First-principles data

[r2SCAN meta-GGA] monoclinic Rb2NaAl6F21 in No. 5: largest purely electronic Pockels coefficient r_el = 0.06 pm/V